Calculated properties

MS0 run on AgCo4Ti5 (P4/mmm), +1.5% uniaxial strain along [110] (remark: doubtful) finished: net spin moment = 0.48 μB/atom
r2SCAN+rVV10 run on AsIn3Se3 (Pmn2_1) finished: net spin moment = 0.00 μB/atom
LDA run on K2NbO6Ru (P4/mmm) finished: net spin moment = 0.00 μB/atom
r2SCAN run on Ni15PtZn4 (P4/mmm) finished: net spin moment = 0.40 μB/atom
r2SCAN run on KNaGdTaO5 (P4/nmm) finished: net spin moment = 0.78 μB/atom
r2SCAN+D4 run on Rh2Te6Ti (P-3m1) finished: net spin moment = 0.00 μB/atom
LDA run on FeB2 (iron diboride) (P6/mmm) finished: net spin moment = 0.19 μB/atom
r2SCAN run on CuNi3 (C2/m) finished: net spin moment = 0.48 μB/atom
r2SCAN+U run on K2CdNiF6 (Fm-3m) finished: net spin moment = 0.00 μB/atom
r2SCAN run on GaMoNi14 (P4/mmm) finished: net spin moment = 0.39 μB/atom
r2SCAN run on NaO6TaW (Imma) finished: net spin moment = 0.00 μB/atom
r2SCAN run on Mn3Rh (Immm) finished: net spin moment = 0.00 μB/atom
r2SCAN+U run on CuLaO6RuSr (Pc) finished: net spin moment = 0.00 μB/atom
r2SCAN run on Co4Hf5Pd (P4/mmm) finished: net spin moment = 0.00 μB/atom
r2SCAN run on Ca8GaSn2 (C2/m) finished: net spin moment = 0.17 μB/atom
r2SCAN run on Fe3GeMn2 (P2/c) finished: net spin moment = 0.00 μB/atom